Calculated properties

Zr5Si3Bi (P63/mcm) by r2SCAN => ε1 at 633 nm 0.06, imaginary permittivity ε″ at 633 nm 23
LaZn₂As₂ (P3̄m1, no. 164) by r2SCAN => ε1 at 633 nm 13, imaginary permittivity ε″ at 633 nm 9.7